compound & symmetry & system & method & remark & result \\
\hline
cubic Cu$_{2}$MnTe$_{2}$ (copper manganese telluride) & F$\bar{4}$3m & - & r²SCAN & - & C11 77.1 GPa; C12 57.2 GPa; C44 37.6 GPa \\
rhombohedral ordered Mg$_{0.2}$Cd$_{0.8}$Se & R3m & conduction electrons & r2SCAN with spin–orbit coupling & - & maximum PF/τ at room temperature 1.4 ×10¹⁰ W/(m K² s); maximum PF/τ at 600 K 3.8 ×10¹⁰ W/(m K² s); maximum PF/τ at 900 K 6.5 ×10¹⁰ W/(m K² s) \\
orthorhombic CaPd$_{2}$Ge (calcium palladium germanide) & Cmcm & - & r²SCAN & metallic, and in good metals electrons carry most of the heat & ratio of bulk modulus to shear modulus 2.43; longitudinal wave velocity 3.97 km/s; transverse elastic wave velocity v$_{t}$ 2.05 km/s; average speed of sound 2.29 km/s; Debye temperature (Θ$_{D}$) 257 K; κ$_{L}$,min 0.64 W/(m K) \\
fcc Co (111) on top of AlTi$_{4}$N$_{3}$ (0001) & - & - & r2SCAN+rVV10 & - & interface separation energy 5.19 J m⁻²; shortest interfacial contact distance 2.38 Å; ΔΦ (Co relative to AlTi$_{4}$N$_{3}$) 0.06 eV \\
triclinic CaHf$_{15}$O$_{31}$ (calcium hafnium oxide) & P1 & - & HSE06 & - & calculated energy gap 5.11 eV \\
Ca2MnAl2Si3O12(OH) & P21/m & - & HSE06 & - & calculated energy gap 3.46 eV \\
Sc$_{2}$S$_{3}$ (001) on top of ZnTe (110) & - & - & r2SCAN+rVV10 & - & interface separation energy 0.32 J m⁻²; shortest interfacial contact distance 2.42 Å; interfacial dipole energy 0.10 eV \\
tetragonal La$_{5}$Au$_{2}$Sb (lanthanum gold antimonide) & I4/mcm & - & r²SCAN & - & La 5d orbital occupancy per atom 2.2; centroid of the occupied La 5d PDOS (E$_{F}$ = 0) -1.74 eV; La 4f orbital occupancy per atom 0.1; centroid of the occupied La 4f PDOS (E$_{F}$ = 0) -1.57 eV; Au 5d orbital occupancy per atom 9.5; centroid of the occupied Au 5d PDOS (E$_{F}$ = 0) -5.00 eV \\
tetragonal ordered Cd$_{0.5}$Zn$_{0.5}$O & P$\bar{4}$m2 & neutral vacant O site (next to 4 Cd), cell size N$_{atoms}$ = 32 & HSE06 & - & calculated largest eigenvalue gap in the neighborhood of the Fermi level 1.885 eV; calculated occupied-unoccupied gap 1.885 eV \\
tetragonal Zr$_{5}$Al$_{2}$Sb (zirconium aluminum antimonide) & I4/mcm & - & r²SCAN & - & interband part of Im ε(ω) at a photon energy of 3 eV 12; interband part of Im ε(ω) at a photon energy of 5 eV 8.6 \\
tetragonal Sc-Ta-Pd compound Sc$_{2}$TaPd$_{9}$ & P4/mmm & - & r²SCAN & - & ΔE$_{f}$ -0.77 eV per atom \\
tetragonal Ca-Zn-Ga-Al compound Ca$_{2}$Zn$_{3}$GaAl$_{4}$ & P$\bar{4}$m2 & - & r²SCAN & - & bulk modulus B 66 GPa \\
hexagonal La-Pd-Sn compound LaPd$_{6}$Sn$_{4}$ & P$\bar{6}$m2 & - & r²SCAN & - & ρλ along the worst axis 22.6 ×10⁻¹⁶ Ω m² \\
monoclinic ordered Sr$_{0.2}$Ca$_{0.8}$S (110) surface & C2/m & d$_{slab}$ = 11.4 Å & HSE06 & - & surface electron affinity 2.26 eV \\
Zn4Cr3Mo(P2O7)4 & P1 & - & r2SCAN+U & - & volumetric mass density 4.05 g cm⁻³; energy relative to competing phases 46 meV per atom \\
hexagonal Rh$_{6}$CaSiP$_{3}$ & P$\bar{6}$m2 & - & r²SCAN & - & cell volume per atom 14.1 A^3/atom \\
AlN (0001) with a LaPd$_{3}$ overlayer & - & - & r²SCAN & - & interfacial energy 1.73 J m⁻² \\
orthorhombic SrNb$_{8}$O$_{14}$ (strontium niobium oxide) & Pbam & Cl in an interstitial position & r²SCAN & - & M$_{tot}$(host cell + one Cl atom) − M$_{tot}$(host cell) 0.00 μ_B \\
orthorhombic K$_{2}$CuMgCl$_{5}$ (potassium copper magnesium chloride) & Cmc2$_{1}$ & - & r2SCAN+rVV10 & - & minimum copper–chlorine bond distance d$_{min}$ 2.21 Å; minimum magnesium–chlorine bond distance d$_{min}$ 2.43 Å; minimum potassium–chlorine bond distance d$_{min}$ 3.02 Å \\
orthorhombic Zr-Pd-In compound ZrPd$_{6}$In$_{5}$ & Immm & - & r²SCAN & - & free-carrier plasma energy without interband screening 3.86 eV; minimum principal-axis bare plasma energy ħω_p,min 2.71 eV; lowest bulk plasmon energy 12.06 eV; LSPR quality factor −ε′/ε″ (λ = 633 nm) 0.36; percentage of solar radiation absorbed by an opaque slab 38 %; daylight transmission at 10 nm thickness 28 % \\
amorphous Te-Sb (15 at.% Sb, balance Te) & - & - & r2SCAN+D3 & a learned potential made the glass & calculated E$_{g}$ (without band tails) 0.760 eV \\
AcSF & P4/nmm & interstitial H & HSE06 & - & (+/−) defect level above the top of the valence band 2.59 eV; (+/−) defect level below the bottom of the conduction band 0.32 eV \\
trigonal AlSiS$_{3}$ & P$\bar{3}$1m & - & AM05 & - & reciprocal of the direction-averaged inverse hole effective mass 0.474 m_e \\
trigonal Li$_{2}$Rh$_{3}$As (lithium rhodium arsenide) & P$\bar{3}$m1 & - & PBEsol & - & intrinsic (phonon-limited) resistivity along the easy transport direction at room temperature 7.33 uOhm cm; ρ$_{max}$/ρ$_{min}$ over crystal directions 1.19; electron-phonon resistivity at 77 K in the Ziman approximation 1.19 uOhm cm; temperature coefficient of the phonon-limited resistivity at room temperature 0.369 % per K; Drude scattering time τ at room temperature 19.7 fs; Drude plasma frequency ω$_{p}$ from PBEsol 5.66 eV \\